First-principles data

HSE06 + spin-orbit coupling predicts that free carriers (electrons) in trigonal V₂SrO₆ [P3̄1m] has a 900 K Seebeck coefficient when doped to 1e+18 carriers per cubic centimeter of -793 μV/K, a 900 K Seebeck coefficient when doped to 1e+19 carriers per cubic centimeter of -595 μV/K, a 900 K Seebeck coefficient when doped to 1e+20 carriers per cubic centimeter of -396 μV/K and a 900 K Seebeck coefficient when doped to 1e+21 carriers per cubic centimeter of -198 μV/K.
HSE06 + spin-orbit coupling gives p-type conduction in stannite-type ZnCu₂SiSe₄ a 900 K Seebeck coefficient when doped to 1e+18 carriers per cubic centimeter of 702 μV/K, a 900 K Seebeck coefficient when doped to 1e+19 carriers per cubic centimeter of 504 μV/K, a 900 K Seebeck coefficient when doped to 1e+20 carriers per cubic centimeter of 314 μV/K and a 900 K Seebeck coefficient when doped to 1e+21 carriers per cubic centimeter of 160 μV/K.
r²SCAN + spin-orbit coupling gives free carriers (electrons) in Ruddlesden–Popper TiPrNaO₄ a 900 K Seebeck coefficient when doped to 1e+18 carriers per cubic centimeter of -661 μV/K, a 900 K Seebeck coefficient when doped to 1e+19 carriers per cubic centimeter of -463 μV/K, a 900 K Seebeck coefficient when doped to 1e+20 carriers per cubic centimeter of -265 μV/K and a 900 K Seebeck coefficient when doped to 1e+21 carriers per cubic centimeter of -80 μV/K.
r²SCAN + spin-orbit coupling gives electrons in BaMg5Sb4 [P-3m1] (remark: The undoped crystal's own electrons and holes change the coefficient by 10 μV/K or more up to 10¹⁸ per cm³ at 600 K and up to 10¹⁹ at 900 K, and the second set's often at heavier doping and lower temperature too. Those values hang on the gap, and on giving electrons and holes the same relaxation time. r2SCAN usually makes a gap too narrow. HSE06 gives these bands a gap of 0.65 eV) a 900 K Seebeck coefficient when doped to 1e+18 carriers per cubic centimeter of -277 μV/K, a 900 K Seebeck coefficient when doped to 1e+19 carriers per cubic centimeter of -408 μV/K, a 900 K Seebeck coefficient when doped to 1e+20 carriers per cubic centimeter of -236 μV/K and a 900 K Seebeck coefficient when doped to 1e+21 carriers per cubic centimeter of -82 μV/K.
HSE06 + spin-orbit coupling gives electrons in SrB2S4 [R-3] a 900 K Seebeck coefficient when doped to 1e+18 carriers per cubic centimeter of -769 μV/K, a 900 K Seebeck coefficient when doped to 1e+19 carriers per cubic centimeter of -571 μV/K, a 900 K Seebeck coefficient when doped to 1e+20 carriers per cubic centimeter of -373 μV/K and a 900 K Seebeck coefficient when doped to 1e+21 carriers per cubic centimeter of -174 μV/K.
r²SCAN + spin-orbit coupling gives free carriers (electrons) in orthorhombic In₄SeS₃ [Pmn2₁] (remark: The undoped crystal's own electrons and holes change the coefficient by 10 μV/K or more up to 10¹⁸ per cm³ at 900 K, and the second set's often at heavier doping and lower temperature too. Those values hang on the gap, and on giving electrons and holes the same relaxation time. r2SCAN usually makes a gap too narrow. HSE06 gives these bands a gap of 1.48 eV) a 900 K Seebeck coefficient when doped to 1e+18 carriers per cubic centimeter of -545 μV/K, a 900 K Seebeck coefficient when doped to 1e+19 carriers per cubic centimeter of -359 μV/K and a 900 K Seebeck coefficient when doped to 1e+20 carriers per cubic centimeter of -176 μV/K.
HSE06 + spin-orbit coupling gives holes in Ba3(AsO4)2 [R-3m] a 900 K Seebeck coefficient when doped to 1e+18 carriers per cubic centimeter of 848 μV/K, a 900 K Seebeck coefficient when doped to 1e+19 carriers per cubic centimeter of 650 μV/K, a 900 K Seebeck coefficient when doped to 1e+20 carriers per cubic centimeter of 452 μV/K and a 900 K Seebeck coefficient when doped to 1e+21 carriers per cubic centimeter of 255 μV/K.
r²SCAN + spin-orbit coupling predicts that p-type conduction in monoclinic HfSrF₆ [P2₁/c] (remark: The holes are so heavy that they may hop rather than move in bands, which the calculation assumes) has a 900 K Seebeck coefficient when doped to 1e+18 carriers per cubic centimeter of 928 μV/K, a 900 K Seebeck coefficient when doped to 1e+19 carriers per cubic centimeter of 730 μV/K, a 900 K Seebeck coefficient when doped to 1e+20 carriers per cubic centimeter of 532 μV/K and a 900 K Seebeck coefficient when doped to 1e+21 carriers per cubic centimeter of 333 μV/K.